Formula & Symmetry & Case & Method & Volume [Å³/atom] \\
\hline
Li$_{2}$BeNb$_{2}$O$_{5}$ & R3m, #160 & - & r2SCAN & 9.1 \\
Fr$_{2}$SnCl$_{4}$ & I4/mmm, #139 & - & r2SCAN+rVV10 & 37.9 \\
Ag$_{3}$PdSc$_{3}$O$_{8}$ & C2/m, #12 & - & r2SCAN & 14.2 \\
Cs$_{2}$PbCl$_{2}$At$_{2}$ & I4/mmm, #139 & at 1.5 GPa & rSCAN & 41.8 \\